A neutral Cu-on-Sn antisite in Pd2CuSn (space group P4/mmm) (32-atom cell, from the pure elements) was studied in optB88-vdW (remark: doubtful: it includes the strain energy of another functional's geometry), where its E_form equals 0.1 eV.